Q: What does r2SCAN meta-GGA give for GaAuPdMg (space group F-43m)?
A: The theoretical SOC-corrected band gap is 0.00 eV.

Task: estimate the PBEsol on HSE06 bands result for conduction electrons in cadmium tin diphosphide chalcopyrite.
Answer: total density-of-states effective mass at 300 K 0.089 m_e, effective density of states N_eff at 300 K 0.067 ×10¹⁹ per cm³, calculated Seebeck coefficient S at 300 K and 1 × 10¹⁸ cm⁻³ -160 μV K⁻¹, PF_max (model, 300 K) 18 μW/(cm K²), high-frequency relative permittivity 10.1 and static dielectric constant 12.7

Q: What does r2SCAN+rVV10 give for AlSn5Co6 (space group Cmmm)?
A: The D(E) averaged from about 0.4 eV below to about 0.4 eV above E_F is 0.237 states/eV per atom, the spin polarisation in the vicinity of the Fermi level is 13.43 % and the largest atomic spin magnetic moment is 1.024 μ_B.

Task: estimate the HSE06 hybrid DFT result for a F_i center in α-quartz silicon dioxide.
Answer: E_ZPL (electron capture, initial charge 0) 5.77 eV, reorganization energy for electron capture by the q = 0 defect 1.94 eV, ⟨ħω⟩ (e⁻ capture, initial q = 0) 83 meV, classical nonradiative multiphonon (NMP) barrier for electron capture in charge state 0 1.90 eV, luminescence peak if a centre of charge 0 captures an electron radiatively 3.84 eV and emission FWHM at 300 K for electron capture in charge state 0 0.98 eV